First-principles data

We ran r2SCAN+U+rVV10 on NiSbO₂I (space group P2₁/m, #11) and found that its energy above hull is 98 meV/atom, its density is 5.64 g/cm³ and its formation energy with spin-orbit coupling is -0.984 eV/atom.